Simulation summary

ZnSe(001) with a Ni overlayer by r2SCAN with HSE06 band edges (remark: this method failed a lab check: a barrier's change between two contacts on one III–V crystal; this method failed a lab check: a barrier's change between two nitrides or other such compounds on Si or Ge) => n-SBH 1.39 eV, p-SBH 0.900 eV; vs measured: Ni on ZnSe: Schottky barrier for electrons = 1.49 eV (Ni/Au contact, vapour-phase-grown ZnSe), Schottky barrier for holes = 0.96 eV (film, barrier for hole injection from Ni)
ZrNi$_3$(0001)/InSe(0001) [P$\bar{6}$m2] by r2SCAN+rVV10 with HSE06 band edges (remark: this method failed a lab check: a barrier's change between two metals on one substrate) => n-SBH 0.326 eV, p-SBH 0.776 eV
TiSi(001)/RbO(011) by r2SCAN+rVV10 with HSE06 band edges (remark: this method failed a lab check: a barrier's change between two metals on one substrate) => n-SBH 1.01 eV, p-SBH 2.49 eV
ZnO(10$\bar{1}$0) with a Ti$_3$Rh$_5$ overlayer by r2SCAN with HSE06 band edges (remark: this method failed its lab check) => n-SBH -0.18 eV, p-SBH 2.68 eV